DFT results

PBE+D3(BJ) predicts that a 2D slab of trigonal InPN₂ (P3m1) (1 ML) (remark: doubtful) has a cleavage energy of 0.38 J m-2.
PBE+D3(BJ) gives a sheet of Hf4S3Se5 (Cm) (2 layers) a cleavage energy of 0.45 J m-2.